Al3GaN4 (Cm) by DFT (LDA) → unit-cell volume 166.8 Å³, number of formula units Z 2, volume per atom 10.42 Å³
bcc In by DFT-PBE → conventional cell volume (2 atoms) 55.95 Å³, volume per atom 27.98 Å³